DFT results

VO (vanadium oxide) [Cmcm, no. 63] by r2SCAN+U => total magnetic moment 0.00 μB/formula unit
Rb₂OsCl₄Br₂ [I4/mmm, no. 139] by HSE06 (remark: another spin order may be lower) => magnetic moment per formula unit 2.00 μB